Simulation summary

rhombohedral Sr2PtNiO6 (R-3, #148) by SevenNet-l3i5 (machine-learned potential) -> volume of the unit cell (hexagonal axes) 383.9 Å³, number of atoms in the cell 30, volume per atom 12.80 Å³
monoclinic Ca3Ce2TiP6 (C2/m, #12) by DFT (r2SCAN) -> volume of the unit cell (Z = 2) 550.6 Å³
rhombohedral caesium dichlorobromide (R-3m, #166) by SevenNet-l3i5 (machine-learned potential) -> volume of the unit cell (hexagonal axes, 12 atoms) 439.9 Å³
TaNbC2 (P-6m2) by DFT (r2SCAN) -> volume of the unit cell 44.61 Å³, number of formula units Z 1
monoclinic ScGa3O6 (Cm, #8) by DFT (r2SCAN) -> volume of the unit cell (20 atoms) 212.8 Å³
Zr2Ta6Rh (Immm) by DFT-PBEsol -> volume of the unit cell 322.1 Å³, number of formula units Z 2
orthorhombic Cs3MgInSn3 (P212121, #19) by DFT (r2SCAN) -> volume of the unit cell 1491 Å³, number of formula units Z 4
orthorhombic LuMoO3 (Pnma, #62) by r²SCAN+U -> volume of the unit cell (20 atoms) 240.6 Å³, volume per atom 12.03 Å³
NiTl6 (P4/mmm) by vdW-DF3-opt2 -> volume of the unit cell 185.7 Å³, number of formula units Z 1, volume per atom 26.53 Å³
tetragonal LaMnFeP2 (I-4m2, #119) by DFT (r2SCAN) -> volume of the unit cell (Z = 2) 174.5 Å³
hexagonal MgAl2WN4 (P63/mmc, #194) by hybrid DFT (HSE06) -> volume of the unit cell 160.5 Å³, number of formula units Z 2
trigonal K2CaMnV2O8 (P-3m1, #164) by PET-OMat-S (machine-learned potential) -> volume of the unit cell (Z = 1) 204.3 Å³
GaAl2Ge (R3m) by DFT (LDA) -> volume of the unit cell (hexagonal axes, 12 atoms) 218.3 Å³
antifluorite magnesium stannide (Fm-3m, #225) by HSEsol -> volume of the unit cell 303.5 Å³, number of atoms in the cell 12, volume per atom 25.29 Å³
Sc2Y2AlN5 (I4mm) by PET-OMat-S (machine-learned potential) -> volume of the unit cell 250.2 Å³, number of atoms in the cell 20
hexagonal TmMgGa (P-62m, #189) by DFT (r2SCAN) -> volume of the unit cell 194.1 Å³, number of atoms in the cell 9, volume per atom 21.57 Å³